YNi2Si2 [No. 129] was studied in r2SCAN+rVV10, where its work of adhesion to Mg(0001) by r2SCAN+rVV10 equals 2.03 J/m².